Simulation summary

r2SCAN meta-GGA run on double perovskite La2ZnTiO6 finished: main component Vzz of the EFG tensor at La = -11.2 ×10²¹ V/m², electric field gradient asymmetry η at the lanthanum nucleus = 0.38, size of the La NMR quadrupolar coupling CQ = 55.8 MHz, highest zero-field quadrupole resonance frequency of the La nuclei = 11.8 MHz, main component Vzz of the EFG tensor at Zn = 0.41 ×10²¹ V/m², electric field gradient asymmetry η at the zinc nucleus = 0.37
r2SCAN+rVV10 run on CsLiCeS3 in P2_1/m finished: main component Vzz of the EFG tensor at Cs = -6.09 ×10²¹ V/m², electric field gradient asymmetry η at the cesium nucleus = 0.72, size of the Cs NMR quadrupolar coupling CQ = 0.505 MHz, highest zero-field quadrupole resonance frequency of the Cs nuclei = 0.102 MHz, main component Vzz of the EFG tensor at Li = 0.051 ×10²¹ V/m², electric field gradient asymmetry η at the lithium nucleus = 0.87
r2SCAN meta-GGA run on BaOs2Si2 in Fddd finished: main component Vzz of the EFG tensor at Ba = 11.8 ×10²¹ V/m², electric field gradient asymmetry η at the barium nucleus = 0.62, size of the Ba NMR quadrupolar coupling CQ = 67.1 MHz, highest zero-field quadrupole resonance frequency of the Ba nuclei = 35.7 MHz, main component Vzz of the EFG tensor at Si = 5.20 ×10²¹ V/m², electric field gradient asymmetry η at the silicon nucleus = 0.78
r2SCAN meta-GGA run on Ru6ZnGa5 in Cmmm finished: main component Vzz of the EFG tensor at Zn = 0.04 ×10²¹ V/m², electric field gradient asymmetry η at the zinc nucleus = 0.93, size of the Zn NMR quadrupolar coupling CQ = 0.123 MHz, highest zero-field quadrupole resonance frequency of the Zn nuclei = 0.033 MHz
r2SCAN+rVV10 run on CaEuPBr in R3m finished: main component Vzz of the EFG tensor at Ca = 1.75 ×10²¹ V/m², electric field gradient asymmetry η at the calcium nucleus = 0.00, size of the Ca NMR quadrupolar coupling CQ = 1.73 MHz, highest zero-field quadrupole resonance frequency of the Ca nuclei = 0.371 MHz, main component Vzz of the EFG tensor at Eu = 6.09 ×10²¹ V/m², electric field gradient asymmetry η at the europium nucleus = 0.00
r2SCAN meta-GGA run on Fe2PtCu in Pmmn finished: main component Vzz of the EFG tensor at Fe = 2.35 ×10²¹ V/m², main component Vzz of the EFG tensor at Cu = -0.27 ×10²¹ V/m², size of the Cu NMR quadrupolar coupling CQ = 1.44 MHz, highest zero-field quadrupole resonance frequency of the Cu nuclei = 0.726 MHz
r2SCAN+U run on LiCeIn2Cl6 in C2/m finished: main component Vzz of the EFG tensor at Li = -0.03 ×10²¹ V/m², electric field gradient asymmetry η at the lithium nucleus = 0.50, size of the Li NMR quadrupolar coupling CQ = 0.029 MHz, highest zero-field quadrupole resonance frequency of the Li nuclei = 0.015 MHz, main component Vzz of the EFG tensor at In = -1.46 ×10²¹ V/m², electric field gradient asymmetry η at the indium nucleus = 0.72
r2SCAN meta-GGA run on TiNi4Ge in C2/m finished: main component Vzz of the EFG tensor at Ti = -1.82 ×10²¹ V/m², electric field gradient asymmetry η at the titanium nucleus = 0.53, size of the Ti NMR quadrupolar coupling CQ = 10.9 MHz, highest zero-field quadrupole resonance frequency of the Ti nuclei = 2.26 MHz, main component Vzz of the EFG tensor at Ge = -5.91 ×10²¹ V/m², electric field gradient asymmetry η at the germanium nucleus = 0.24
r2SCAN meta-GGA run on BaAuF4 in I4/mcm finished: main component Vzz of the EFG tensor at Ba = 7.61 ×10²¹ V/m², electric field gradient asymmetry η at the barium nucleus = 0.00, size of the Ba NMR quadrupolar coupling CQ = 43.4 MHz, highest zero-field quadrupole resonance frequency of the Ba nuclei = 21.7 MHz, main component Vzz of the EFG tensor at F = 12.1 ×10²¹ V/m², electric field gradient asymmetry η at the fluorine nucleus = 0.14
r2SCAN meta-GGA run on TaW3 in Cmcm finished: main component Vzz of the EFG tensor at Ta = 2.74 ×10²¹ V/m², electric field gradient asymmetry η at the tantalum nucleus = 0.65, size of the Ta NMR quadrupolar coupling CQ = 210 MHz, highest zero-field quadrupole resonance frequency of the Ta nuclei = 42.9 MHz
r2SCAN meta-GGA run on CaCe2Se2F4 in I4/mmm finished: main component Vzz of the EFG tensor at Ca = 0.63 ×10²¹ V/m², electric field gradient asymmetry η at the calcium nucleus = 0.11, size of the Ca NMR quadrupolar coupling CQ = 0.626 MHz, highest zero-field quadrupole resonance frequency of the Ca nuclei = 0.134 MHz, main component Vzz of the EFG tensor at Se = -3.56 ×10²¹ V/m², electric field gradient asymmetry η at the selenium nucleus = 0.08
r2SCAN+rVV10 run on RbAg2NbBr8 in P-1 finished: main component Vzz of the EFG tensor at Nb = 3.63 ×10²¹ V/m², electric field gradient asymmetry η at the niobium nucleus = 0.41, size of the Nb NMR quadrupolar coupling CQ = 28.1 MHz, highest zero-field quadrupole resonance frequency of the Nb nuclei = 4.61 MHz
r2SCAN meta-GGA run on CaLa2Au2 in P4/mbm finished: main component Vzz of the EFG tensor at Ca = 2.11 ×10²¹ V/m², electric field gradient asymmetry η at the calcium nucleus = 0.00, size of the Ca NMR quadrupolar coupling CQ = 2.08 MHz, highest zero-field quadrupole resonance frequency of the Ca nuclei = 0.446 MHz, main component Vzz of the EFG tensor at La = 3.04 ×10²¹ V/m², electric field gradient asymmetry η at the lanthanum nucleus = 0.67
r2SCAN meta-GGA run on BaPtV2O8 in C2/m finished: main component Vzz of the EFG tensor at Ba = -17.9 ×10²¹ V/m², electric field gradient asymmetry η at the barium nucleus = 0.08, size of the Ba NMR quadrupolar coupling CQ = 102 MHz, highest zero-field quadrupole resonance frequency of the Ba nuclei = 51.2 MHz, main component Vzz of the EFG tensor at V = 0.71 ×10²¹ V/m², electric field gradient asymmetry η at the vanadium nucleus = 0.74
r2SCAN meta-GGA run on Ca2TaWN5 in Cmc21 finished: main component Vzz of the EFG tensor at Ta = 22.9 ×10²¹ V/m², electric field gradient asymmetry η at the tantalum nucleus = 0.04, size of the Ta NMR quadrupolar coupling CQ = 1755 MHz, highest zero-field quadrupole resonance frequency of the Ta nuclei = 376 MHz, main component Vzz of the EFG tensor at W = 20.6 ×10²¹ V/m², electric field gradient asymmetry η at the tungsten nucleus = 0.07
r2SCAN meta-GGA run on ThCN in C2/m finished: main component Vzz of the EFG tensor at N = -0.23 ×10²¹ V/m², electric field gradient asymmetry η at the nitrogen nucleus = 0.26, size of the N NMR quadrupolar coupling CQ = 0.114 MHz, highest zero-field quadrupole resonance frequency of the N nuclei = 0.093 MHz
r2SCAN meta-GGA run on Ti2FeCoIr2In2 in P-4m2 finished: main component Vzz of the EFG tensor at Ti = -0.49 ×10²¹ V/m², electric field gradient asymmetry η at the titanium nucleus = 0.91, size of the Ti NMR quadrupolar coupling CQ = 2.92 MHz, highest zero-field quadrupole resonance frequency of the Ti nuclei = 0.570 MHz, electric field gradient asymmetry η at the iron nucleus = 0.48
r2SCAN+U+rVV10 run on CsRbMnCl4 in P2_1/m finished: main component Vzz of the EFG tensor at Cs = 2.46 ×10²¹ V/m², electric field gradient asymmetry η at the cesium nucleus = 0.89, size of the Cs NMR quadrupolar coupling CQ = 0.204 MHz, highest zero-field quadrupole resonance frequency of the Cs nuclei = 0.040 MHz, main component Vzz of the EFG tensor at Rb = -3.72 ×10²¹ V/m², electric field gradient asymmetry η at the rubidium nucleus = 0.66
r2SCAN+rVV10 run on Sr4AsSe2Cl in I4/mmm finished: main component Vzz of the EFG tensor at Cl = 0.26 ×10²¹ V/m², electric field gradient asymmetry η at the chlorine nucleus = 0.00, size of the Cl NMR quadrupolar coupling CQ = 0.519 MHz, highest zero-field quadrupole resonance frequency of the Cl nuclei = 0.260 MHz
r2SCAN meta-GGA run on WPd12Sn3 in P4/mmm finished: main component Vzz of the EFG tensor at W = 0.27 ×10²¹ V/m², electric field gradient asymmetry η at the tungsten nucleus = 0.00
r2SCAN meta-GGA run on V2MoIn in P4/mmm finished: main component Vzz of the EFG tensor at V = -0.57 ×10²¹ V/m², electric field gradient asymmetry η at the vanadium nucleus = 0.00, size of the V NMR quadrupolar coupling CQ = 0.716 MHz, highest zero-field quadrupole resonance frequency of the V nuclei = 0.153 MHz, main component Vzz of the EFG tensor at Mo = 10.8 ×10²¹ V/m², electric field gradient asymmetry η at the molybdenum nucleus = 0.00
r2SCAN meta-GGA run on K4GeO3(NH2)2 in P2_1/c finished: main component Vzz of the EFG tensor at Ge = 7.40 ×10²¹ V/m², electric field gradient asymmetry η at the germanium nucleus = 0.07, size of the Ge NMR quadrupolar coupling CQ = 35.1 MHz, highest zero-field quadrupole resonance frequency of the Ge nuclei = 5.85 MHz
r2SCAN+rVV10 run on C19H17ClO in P2_1 finished: main component Vzz of the EFG tensor at O = 17.2 ×10²¹ V/m², electric field gradient asymmetry η at the oxygen nucleus = 0.71, size of the O NMR quadrupolar coupling CQ = 10.7 MHz, highest zero-field quadrupole resonance frequency of the O nuclei = 2.96 MHz, main component Vzz of the EFG tensor at Cl = 34.6 ×10²¹ V/m², electric field gradient asymmetry η at the chlorine nucleus = 0.15
r2SCAN meta-GGA run on TaRuPd2 in P4/mmm finished: main component Vzz of the EFG tensor at Ta = 3.11 ×10²¹ V/m², electric field gradient asymmetry η at the tantalum nucleus = 0.00, size of the Ta NMR quadrupolar coupling CQ = 238 MHz, highest zero-field quadrupole resonance frequency of the Ta nuclei = 51.0 MHz, main component Vzz of the EFG tensor at Ru = -5.17 ×10²¹ V/m², electric field gradient asymmetry η at the ruthenium nucleus = 0.00